Formula, Space group, Method, Result
NaHgAs, P4/nmm, HSE06 with spin-orbit coupling, "HSE06 band gap including spin–orbit coupling 0.00 eV; E_inv (HSE06, negative for inverted bands) -0.21 eV"
Rb2TlSn3I9, P4/mmm, HSE06 with spin-orbit coupling, "HSE06 band gap including spin–orbit coupling 0.06 eV; E_inv (HSE06, negative for inverted bands) 0.06 eV; topologically nontrivial band gap calculated with HSE06 0.00 eV"
LiCa2Tl, Fm-3m, HSE06 with spin-orbit coupling, "HSE06 band gap including spin–orbit coupling 0.00 eV; E_inv (HSE06, negative for inverted bands) -0.10 eV; topologically nontrivial band gap calculated with HSE06 0.00 eV"
Ba2AuN, P6_3/mmc, HSE06 with spin-orbit coupling, "HSE06 band gap including spin–orbit coupling 1.08 eV; E_inv (HSE06, negative for inverted bands) 1.16 eV"